crystal	space group	method	result
trinickel aluminide (Ni$_3$Al)	#225	DFT-r2SCAN	cell volume V (16 atoms) 176.0 Å³
Pd$_2$SnGe	#31	DFT-r2SCAN	conventional cell volume 142.3 Å³; number of formula units Z 2
Cu2Ni7O9	I4/mmm	DFT-r2SCAN	cell volume 329.0 Å³; number of formula units Z 2; volume per atom 9.140 Å³
YScAu$_2$Sn$_2$	#6	DFT-r2SCAN	volume of the unit cell 571.0 Å³; number of formula units Z 4
Y5GaAl4	P4/mmm	DFT-r2SCAN	conventional cell volume 232.4 Å³; number of formula units Z 1
In2SSe2	I41md	DFT (LDA)	unit cell volume 637.7 Å³; number of atoms in the cell 20
Ca$_2$ScNbO$_6$	#25	DFT-PBEsol	conventional cell volume 130.9 Å³; number of formula units Z 1
La3Cu2Ga4	C2/m	DFT-r2SCAN	unit cell volume (18 atoms) 402.8 Å³